Computed values

| Crystal | Symmetry | Theory | Result |
|---|---|---|---|
| scandium niobium carbide (Sc2Nb2C3) | P4/mmm | DFT (r2SCAN) | unit cell volume 92.26 Å³; number of atoms in the cell 7; volume per atom 13.18 Å³ |
| Nb3CrMo4 intermetallic | P4/mmm | PET-OMat-S (machine-learned potential) | volume of the conventional unit cell 129.3 Å³; number of atoms in the cell 8 |
| potassium aluminum telluride (KAlTe2) | I4/mcm | DFT-PBE | unit cell volume (16 atoms) 537.3 Å³ |
| GaAlN2 | Pna21 | DFT (r2SCAN) | cell volume V 174.2 Å³; number of atoms in the cell 16 |
| ordered Hf0.5Ti0.5S2 | P-3m1 | optB88-vdW | volume of the conventional unit cell 125.5 Å³; number of atoms in the cell 6 |
| Ta3Cr3Ge2 | R32 | DFT (r2SCAN) | unit cell volume (hexagonal axes) 346.6 Å³; number of formula units Z 3 |
| niobium palladium telluride (Nb3Pd7Te2) | P-4m2 | DFT (r2SCAN) | unit cell volume (12 atoms) 231.8 Å³; volume per atom 19.32 Å³ |
| magnesium mercury sulfide (Mg2HgS3) | Fdd2 | r2SCANh | unit cell volume 2263 Å³; number of formula units Z 16 |
| potassium telluride (K6Te5) | C2/m | DFT-PBE | volume of the conventional unit cell (Z = 2) 940.1 Å³; volume per atom 42.73 Å³ |
| rubidium lanthanum selenide (RbLa3Se4) | P63/mmc | r2SCAN+rVV10 | cell volume 492.0 Å³; number of atoms in the cell 16 |
| LiMg2Ru | Fm-3m | DFT (r2SCAN) | unit-cell volume (16 atoms) 255.0 Å³; volume per atom 15.94 Å³ |
| copper sulfide (Cu5S3) | C2/m | DFT-PBEsol | unit cell volume 246.4 Å³; number of formula units Z 2; volume per atom 15.40 Å³ |
| Ba3MgS3Te2 | P21 | r2SCAN+rVV10 | unit-cell volume (Z = 2) 552.4 Å³; volume per atom 30.69 Å³ |
| Ca2Rh3In intermetallic | R-3m | DFT (r2SCAN) | unit cell volume (hexagonal axes, Z = 3) 344.3 Å³; volume per atom 19.13 Å³ |
| pyrite-type cobalt diselenide | - | r2SCAN+D4 | unit-cell volume 200.8 Å³; number of formula units Z 4 |
| hafnium titanium telluride (HfTi2Te6) | P-31m | DFT (LDA) | unit cell volume (Z = 1) 231.3 Å³ |